Hf2SiGe3N8 (Cm) by DFT (PBEsol) => unit cell volume 303.9 Å³, number of atoms in the cell 28
SrCaCo4Ga2B2 (C2) by DFT (PBEsol) => cell volume V 292.8 Å³, number of formula units Z 2, volume per atom 14.64 Å³